{"formula": "KOsOBr₄", "sg": "C2/m", "xc": "r2SCAN+rVV10", "electron effective mass [m_e]": 4.00}
{"formula": "Mg₅O₂Te₃", "sg": "I4̄m2", "xc": "rMS-RPBEl", "electron effective mass [m_e]": 0.23}
{"formula": "LuCo(CO₃)₂", "sg": "R3̄", "xc": "r2SCAN+U", "electron effective mass [m_e]": 1.00}
{"formula": "BaCuAs", "sg": "P2₁3", "xc": "r2SCAN+rVV10", "electron effective mass [m_e]": 0.63}